r²SCAN predicts that ThB4O8 (C2/c) (at 600 K) has a κ_L ∥ a (within one 100 nm grain) of 3.7 W/(m·K), a grain-interior phonon thermal conductivity parallel to b at 100 nm grain size of 5.5 W/(m·K) and an intragrain lattice thermal conductivity along c for a grain size of 100 nm of 5.5 W/(m·K). HSE06 gives AsCa2NiO6 (P21/m) a computed electronic band gap of 1.1 eV. r2SCAN+rVV10 with HSE06 band edges predicts that Pd4Se(001) [P-421c] on Si(100) [Fd-3m] (remark: this method failed a lab check: a barrier's change between two metals on one substrate) has a Φ_Bn of 0.499 eV and a Φ_Bp of 0.617 eV. r²SCAN gives La2Fe2C3 (C2/m) (remark: The state that began with all its spins parallel has lost its moments, and lies 112 meV per spin above this order in r2SCAN, which is far less than parallel spins do in the model. So its spins don't follow the model, and none of these values can be relied on) a T_ord (mean field) of 880 K, a Θ_CW of -1430 K, a magnon bandwidth W of 275 meV and a largest spin-wave velocity of 120 km s⁻¹. r2SCAN+rVV10 predicts that ordered RuBr2.5Cl0.5 (Amm2) has a computed electronic band gap of 0.0 eV. PBE0-1/3 predicts that bismuth incorporated on the germanium sublattice in spinel GeMg2O4 (1/8 substitution) has a computed energy of the lowest unoccupied state relative to the highest occupied state of 2.815 eV, a total spin moment m_s of the cell of 1 μB and a maximum site-projected spin moment of 0.180 μB. HSE06 gives Y4Bi3As (Cmmm) a computed electronic band gap of 0.0 eV. PBEsol predicts that CSi8Sn (Cm) has a V/N of 19 Å³ per atom. r2SCAN+rVV10 gives Cs3Gd2Cl9 (P-3m1) an energy above the hull (EAH) of 17 meV per atom, an E_coh of 4.20 eV/atom and a ρ_calc of 3.81 g/cm³. r2SCAN+rVV10 gives Cs6PbS4 (P63mc) a specific heat c_v at 298 K of 0.237 J/g·K. r²SCAN predicts that C2Li2 (Immm) (at T = 300 K) has a wavenumber below which vibrational modes carry 90% of the heat current of 289 cm^-1. HSE06 predicts that Ba2O6PdTi (Fm-3m) (with the lattice vectors of Ba2ZrPdO6) has a computed direct band gap of 1.716 eV. r2SCAN+rVV10 predicts that BiGd3I4O4 (Amm2) has a number of electrons in occupied 6p states per Bi atom of 1.5, a VBM-referenced center of mass of the occupied Bi 6p partial DOS of -3.95 eV, a number of electrons in occupied 2p states per O atom of 4.9, a VBM-referenced center of mass of the occupied O 2p partial DOS of -3.00 eV, a number of electrons in occupied 5p states per I atom of 5.3 and a VBM-referenced center of mass of the occupied I 5p partial DOS of -1.45 eV. r²SCAN gives Au2CLa8Ru (P-1) a number of electrons in occupied 5d states per Au atom of 9.6, an E_F-referenced center of mass of the occupied Au 5d partial DOS of -4.75 eV, a number of electrons in occupied 2p states per C atom of 3.1 and an E_F-referenced center of mass of the occupied C 2p partial DOS of -1.79 eV. PET-MAD-S 1.6 (machine-learned potential) gives Ge3Mg4N8Si (P1) a V/N of 11 Å³ per atom. r2SCAN+rVV10 gives PuS4ScTl2 (P2/m) a max. atomic-sphere spin moment m_s of 4.67 μB. an estimate of Ce³⁺'s light (r2SCAN+U ΔSCF and a learned potential's force constants) gives B3GdO6 (C2/c) a predicted Stokes shift ΔS of the Ce³⁺ activator of 0.36 eV and an estimated spectral width of each of the two luminescence bands of trivalent cerium at 300 K of 246 meV. r²SCAN gives the (100) AgAs2Sc surface (P4/nmm) (slab thickness = 9.6 Å) a density of states within about 0.2 eV of the Fermi energy of 0.284 states/eV per atom. r²SCAN predicts that the silver–vacancy complex (Ag_Zn–V_Zn) in sphalerite (SZn) (remark: Ag_Zn–v_Zn can rearrange into a lower defect) has an E(d = 5.39 Å) − E(nearest pair) for q = -3 (lowest found) of -0.30 eV. r2SCAN+rVV10 predicts that SeSr3Te2 (Immm) has an energy offset between the first and second valence bands of 0.03 eV. r²SCAN predicts that the (10-11) C3Ga2V5 surface (R-3m) (terminated by V over C, Ga, V and V) has an E_vac − E_F of 3.6 eV. HSE06 predicts that Ba5Bi2OS (P4/mmm) has a computed electronic band gap of 1.0 eV. r²SCAN gives Ga2O8Si2Sr (C2/c) a density of states effective mass for electrons of 0.47 m_e, an effective density of states in the conduction band at 300 K of 8e+18 cm^-3, an energy separation to the next conduction band of 1.50 eV, a hole effective mass m_h* of 13 m_e, a hole density-of-states effective mass of 9.5 m_e and an effective density of states at the valence band edge at 300 K of 7.3e+20 cm^-3. r2SCAN+rVV10 gives ScNiSb(110) [F-43m] with an YInO3(10-10) [P63cm] overlayer a W_sep of 1.85 J/m², a shortest interatomic distance across the interface of 1.93 angstrom and an interface dipole barrier of -0.799 eV.